{"compound": "orthorhombic ScWB4", "space_group": "Pmmm", "method": "r2SCAN", "ρ_calc [g/cm^3]": 8.27, "cohesive energy [eV per atom]": 6.78, "density of states at the Fermi energy [per eV per atom]": 0.29}
{"compound": "trigonal TaMoCO", "space_group": "P3m1", "method": "PBEsol", "ρ_calc [g/cm^3]": 11.82, "mean NN distance [angstrom]": 2.164, "unit cell dimension a [angstrom]": 2.881, "lattice constant c [angstrom]": 5.955, "⟨d_NN⟩ (O site, 6-fold coordination) [angstrom]": 2.297}
{"compound": "monoclinic Pb2YRuO6", "space_group": "C2/m", "method": "r2SCAN", "ρ_calc [g/cm^3]": 8.37, "energy relative to the most stable decomposition products [meV per atom]": 41, "cohesive energy [eV per atom]": 5.18}
{"compound": "cubic YPd2Cd", "space_group": "Fm-3m", "method": "r2SCAN", "ρ_calc [g/cm^3]": 9.01, "cohesive energy [eV per atom]": 4.10, "density of states at the Fermi energy [per eV per atom]": 0.472}
{"compound": "cubic Ti4H3", "space_group": "P-43m", "method": "r2SCAN", "ρ_calc [g/cm^3]": 4.13, "energy relative to the most stable decomposition products [meV per atom]": 79, "cohesive energy [eV per atom]": 3.96, "density of states at the Fermi energy [per eV per atom]": 0.68}
{"compound": "tetragonal SrGdRu4P4", "space_group": "P4/mmm", "method": "r2SCAN", "ρ_calc [g/cm^3]": 7.49, "energy relative to the most stable decomposition products [meV per atom]": 14, "cohesive energy [eV per atom]": 5.52, "density of states at the Fermi energy [per eV per atom]": 0.42}
{"compound": "tetragonal NaRh4As2Te", "space_group": "P4/mmm", "method": "r2SCAN", "ρ_calc [g/cm^3]": 8.30, "energy relative to the most stable decomposition products [meV per atom]": 173, "cohesive energy [eV per atom]": 4.32, "density of states at the Fermi energy [per eV per atom]": 0.39}
{"compound": "Sr5La7Cu12O36", "space_group": "C2", "method": "r2SCAN", "ρ_calc [g/cm^3]": 6.74, "energy relative to the most stable decomposition products [meV per atom]": 34, "cohesive energy [eV per atom]": 5.08}
{"compound": "tetragonal ZrTi4Tc3", "space_group": "P4/mmm", "method": "r2SCAN", "ρ_calc [g/cm^3]": 7.34, "energy relative to the most stable decomposition products [meV per atom]": 16, "cohesive energy [eV per atom]": 5.81, "density of states at the Fermi energy [per eV per atom]": 0.55}
{"compound": "NaBa2O", "space_group": "Cmme", "method": "r2SCAN+rVV10", "ρ_calc [g/cm^3]": 2.93, "energy relative to the most stable decomposition products [meV per atom]": -7, "cohesive energy [eV per atom]": 3.54, "density of states at the Fermi energy [per eV per atom]": 0.49}
{"compound": "orthorhombic YbSBr", "space_group": "Pmmn", "method": "r2SCAN+rVV10", "ρ_calc [g/cm^3]": 5.65, "energy relative to the most stable decomposition products [meV per atom]": 68, "cohesive energy [eV per atom]": 4.24, "density of states at the Fermi energy [per eV per atom]": 0.56, "experiment": "density 5.6 g/cm³ (FeOCl type, X-ray density)"}
{"compound": "monoclinic NbOCl2", "space_group": "C2", "method": "r2SCAN+rVV10", "ρ_calc [g/cm^3]": 3.71, "energy relative to the most stable decomposition products [meV per atom]": -37, "cohesive energy [eV per atom]": 5.19}